We ran r²SCAN on cubic Nb3ZnBa4O12 (Im-3m) and found that its volume of the conventional unit cell is 551.2 Å³ and its number of atoms in the cell is 40.

We ran SevenNet-l3i5+D3(BJ) (machine-learned potential) on rhombohedral BiSbS3 (R3m) and found that its unit cell volume (hexagonal axes, 15 atoms) is 360.0 Å³ and its volume per atom is 24.00 Å³.